{"formula": "VTa2", "sg": "#139", "xc": "vdW-DF3-opt1", "electronic density of states near the Fermi level (within about 0.2 eV) [states/eV per atom]": 1.515, "average vF [10⁵ m/s]": 4.025}
{"formula": "Nb3Se2Te4", "sg": "#156", "case": "pressurized to 4 GPa", "xc": "hybrid DFT (HSE06)", "electronic density of states near the Fermi level (within about 0.2 eV) [states/eV per atom]": 0.769}
{"formula": "TiIrGa5", "sg": "#123", "xc": "DFT-PBEsol", "electronic density of states near the Fermi level (within about 0.2 eV) [states/eV per atom]": 0.476, "Voigt–Reuss–Hill shear modulus [GPa]": 42.18, "modulus of elasticity (Hill average) [GPa]": 113.5, "elastic constant C11 [GPa]": 196.1, "elastic constant C12 [GPa]": 59.55, "elastic constant C13 [GPa]": 101.8}
{"formula": "CaAgSiGe2", "sg": "#107", "xc": "MS2", "electronic density of states near the Fermi level (within about 0.2 eV) [states/eV per atom]": 0.242}
{"formula": "Ga2AlP2As", "sg": "#164", "case": "pressurized to 3 GPa", "xc": "DFT-PBEsol", "electronic density of states near the Fermi level (within about 0.2 eV) [states/eV per atom]": 0.413}
{"formula": "Ti3Cu2NiGaAl2", "sg": "Amm2", "xc": "DFT (r2SCAN)", "electronic density of states near the Fermi level (within about 0.2 eV) [states/eV per atom]": 0.569}
{"formula": "EuRu2As2", "sg": "I4/mmm", "case": "(101) surface, 11.6 Å film", "xc": "hybrid DFT (HSE06)", "electronic density of states near the Fermi level (within about 0.2 eV) [states/eV per atom]": 0.405, "spin polarisation in the vicinity of the Fermi level [%]": 15.41, "largest atomic spin magnetic moment [μB]": 6.979}
{"formula": "TiW2Ru", "sg": "#71", "xc": "hybrid DFT (HSE06)", "electronic density of states near the Fermi level (within about 0.2 eV) [states/eV per atom]": 0.422, "average vF [10⁵ m/s]": 6.462}
{"formula": "CaZn3Al", "sg": "#107", "case": "pressurized to 2 GPa", "xc": "PBEsol+D3(BJ)", "electronic density of states near the Fermi level (within about 0.2 eV) [states/eV per atom]": 0.410}